Calculated properties

DFT (LDA) run on LaZnAl [Imm2] finished: formation energy = -0.43 eV per atom
DFT (r2SCAN) run on BaV2O6 [C222] finished: volume = 15.8 Å³ per atom
DFT (r2SCAN) run on Sc2PdGa9 [P4/mmm] finished: volume = 16.6 Å³ per atom
HSE06 + SOC run on Ru2TiSi [Fm-3m], hole transport finished: Seebeck coefficient at 900 K (doping 1e+18 per cm³) = 340 μV/K, Seebeck coefficient at 900 K (doping 1e+19 per cm³) = 356 μV/K, Seebeck coefficient at 900 K (doping 1e+20 per cm³) = 179 μV/K